Y2CBi (P63/mmc)
functional: r2SCAN
energy above hull: 58 meV/atom
cohesive energy: 5.27 eV/atom
states at Fermi level: 0.27 per eV per atom
unenhanced Sommerfeld coefficient: 2.56 mJ/(mol K²)
density: 7.26 g/cm³
formation energy with spin-orbit coupling: -0.725 eV/atom

wadsleyite (Mg2SiO4) (Imma)
functional: r2SCAN
isochoric heat capacity (50 K): 3.5 J/(mol K)
isochoric heat capacity (100 K): 26.6 J/(mol K)
isochoric heat capacity (200 K): 81.2 J/(mol K)
isochoric heat capacity (298 K): 114.8 J/(mol K)
isochoric heat capacity (600 K): 154.7 J/(mol K)
isochoric heat capacity (1000 K): 166.6 J/(mol K)
expt.: heat capacity 114.14 J/(mol K) (β, powder, 300 K, DSC)

La6SiTe5 (C2/m)
functional: r2SCAN+rVV10
energy above hull: 0.0 meV/atom
cohesive energy: 5.29 eV/atom
states at Fermi level: 0.52 per eV per atom
unenhanced Sommerfeld coefficient: 14.8 mJ/(mol K²)
density: 6.23 g/cm³
formation energy with spin-orbit coupling: -1.724 eV/atom

tetragonal MnNiZn₆ (I4/mmm), at 12 GPa
functional: PBEsol+DMFT
electronic heat capacity coefficient γ: 10.304 mJ/(mol K²)

orthorhombic Pb₂Ti₂O₅ (Pmmm)
functional: PBEsol+DMFT
remark: doubtful: differences from other cells or methods may come from unequal k-meshes, smearings or other settings
electronic heat capacity coefficient γ: 12.276 mJ/(mol K²)

Au2BiSb (Pmmn)
functional: r2SCAN+rVV10
energy above hull: 29 meV/atom
cohesive energy: 3.24 eV/atom
states at Fermi level: 0.40 per eV per atom
unenhanced Sommerfeld coefficient: 3.80 mJ/(mol K²)
density: 12.42 g/cm³
formation energy with spin-orbit coupling: 0.023 eV/atom

ZnFeAlO4 (Imma)
functional: r2SCAN+U
vibrational entropy (50 K): 3.5 J/(mol K)
vibrational entropy (100 K): 18.9 J/(mol K)
vibrational entropy (200 K): 64.4 J/(mol K)
vibrational entropy (298 K): 108.5 J/(mol K)
vibrational entropy (600 K): 210.7 J/(mol K)
vibrational entropy (1000 K): 295.4 J/(mol K)

PdGaF6 (P-1)
functional: r2SCAN
isochoric heat capacity (50 K): 26.4 J/(mol K)
isochoric heat capacity (100 K): 76.0 J/(mol K)
isochoric heat capacity (200 K): 137.6 J/(mol K)
isochoric heat capacity (298 K): 164.8 J/(mol K)
isochoric heat capacity (600 K): 189.6 J/(mol K)
isochoric heat capacity (1000 K): 196.0 J/(mol K)

tetragonal Ba₂AgIn (P4/mmm)
functional: r2SCAN
energy above hull: 52 meV/atom
cohesive energy: 2.71 eV/atom
states at Fermi level: 0.74 per eV per atom
unenhanced Sommerfeld coefficient: 6.96 mJ/(mol K²)
density: 5.68 g/cm³

ScHf3Co2 (Pmc21)
functional: r2SCAN
energy above hull: 65 meV/atom
cohesive energy: 5.64 eV/atom
states at Fermi level: 0.78 per eV per atom
unenhanced Sommerfeld coefficient: 11.04 mJ/(mol K²)
density: 10.75 g/cm³
formation energy with spin-orbit coupling: -0.219 eV/atom

tetragonal MgScTi₂N (P4/mmm)
functional: PBEsol+DMFT
electronic heat capacity coefficient γ: 8.915 mJ/(mol K²)

Ni₀.₃₈Co₀.₃Fe₀.₂B₀.₁₂ glass
functional: r2SCAN
remark: a learned potential made the glass; some cells are partly ordered
vibrational entropy at 300 K: 3.31 k_B per atom
zero-point energy: 43.0 meV/atom

rhombohedral Pr₂Ni₇
functional: r2SCAN
energy above hull: 0.0 meV/atom
states at Fermi level: 0.75 per eV per atom
unenhanced Sommerfeld coefficient: 16.02 mJ/(mol K²)
density: 8.76 g/cm³
net moment without 4f moments: 1.63 μB per formula unit

orthorhombic La₆Cu₂Al (Immm)
functional: r2SCAN
energy above hull: 47 meV/atom
cohesive energy: 4.03 eV/atom
states at Fermi level: 1.22 per eV per atom
unenhanced Sommerfeld coefficient: 25.83 mJ/(mol K²)
density: 6.04 g/cm³

FeRh2Zn (P4/mmm)
functional: r2SCAN
energy above hull: 43 meV/atom
cohesive energy: 4.61 eV/atom
states at Fermi level: 0.35 per eV per atom
unenhanced Sommerfeld coefficient: 3.32 mJ/(mol K²)
density: 10.25 g/cm³

Mn4NiAuN2 (P-6m2)
functional: r2SCAN
energy above hull: 97 meV/atom
cohesive energy: 4.21 eV/atom
states at Fermi level: 0.34 per eV per atom
unenhanced Sommerfeld coefficient: 6.48 mJ/(mol K²)
density: 8.81 g/cm³
formation energy with spin-orbit coupling: -0.390 eV/atom

amorphous B–C (50 at.% B and 50 at.% C, mass density 2.099 g cm⁻³)
functional: r2SCAN+rVV10
remark: a learned potential made the glass
vibrational entropy at 300 K: 0.855 k_B per atom
zero-point energy: 136 meV/atom

Pd2NbGa (P4/mmm)
functional: r2SCAN
energy above hull: 74 meV/atom
cohesive energy: 4.83 eV/atom
states at Fermi level: 0.59 per eV per atom
unenhanced Sommerfeld coefficient: 5.56 mJ/(mol K²)
density: 10.24 g/cm³

PbRuO3 (P63/mmc)
functional: PBEsol+DMFT
electronic heat capacity coefficient γ: 15.100 mJ/(mol K²)

tetragonal LaMgCuSn₂ (I-4m2)
functional: r2SCAN
energy above hull: 83 meV/atom
cohesive energy: 3.67 eV/atom
states at Fermi level: 0.55 per eV per atom
unenhanced Sommerfeld coefficient: 6.50 mJ/(mol K²)
density: 6.40 g/cm³
formation energy with spin-orbit coupling: -0.460 eV/atom

rhombohedral iron tribromide (FeBr3) (R-3)
functional: r2SCAN+U+rVV10
isochoric heat capacity (50 K): 42.4 J/(mol K)
isochoric heat capacity (100 K): 74.0 J/(mol K)
isochoric heat capacity (200 K): 91.6 J/(mol K)
isochoric heat capacity (298 K): 96.0 J/(mol K)
isochoric heat capacity (600 K): 98.8 J/(mol K)
isochoric heat capacity (1000 K): 99.6 J/(mol K)
expt.: heat capacity 96.9 J/(mol K) (298 K)

tetragonal Ce₂PS (I4₁/amd)
functional: r2SCAN
energy above hull: 0.0 meV/atom
cohesive energy: 5.68 eV/atom
states at Fermi level: 0.52 per eV per atom
unenhanced Sommerfeld coefficient: 4.88 mJ/(mol K²)
density: 5.60 g/cm³

amorphous Ge₀.₂₄Te₀.₁₁Se₀.₆₅
functional: r2SCAN+rVV10
remark: a learned potential made the glass
vibrational entropy at 300 K: 5.02 k_B per atom
zero-point energy: 26.9 meV/atom

tetragonal CaMnGe (P4/nmm)
functional: r2SCAN
heat capacity at constant pressure at 300 K: 72.3 J/(mol K)
specific heat at 300 K: 0.431 J/(g K)